Calculated properties

| crystal | space group | theory | result |
|---|---|---|---|
| LiAgF5 | I-4 | r2SCAN | conventional cell volume (Z = 2) 177.8 Å³; volume per atom 12.70 Å³ |
| In2GaN3 | Cm | PBE | conventional cell volume (24 atoms) 353.9 Å³ |
| Rb$_{2}$IrAgH$_{6}$ | P$\bar{3}$m1 | r2SCAN | conventional cell volume 164.8 Å³; number of formula units Z 1 |
| Rh5AgSn2 | P4/mmm | r2SCAN | conventional cell volume 124.4 Å³; number of formula units Z 1 |
| RbScTe$_{2}$ | P6$_{3}$/mmc | PBEsol | conventional cell volume (Z = 2) 262.4 Å³ |
| Cs$_{3}$ScSi$_{2}$O$_{6}$F$_{2}$ | P$\bar{3}$m1 | r2SCAN | conventional cell volume (14 atoms) 237.4 Å³; volume per atom 16.96 Å³ |
| ordered ZnSn$_{0.75}$Ge$_{0.25}$O$_{3}$ | Cm | MACE-MPA-0 (machine-learned potential) | conventional cell volume 689.3 Å³; number of atoms in the cell 40 |
| K2BaAs2 | P42/mnm | r2SCAN+rVV10 | conventional cell volume 669.0 Å³; number of atoms in the cell 20 |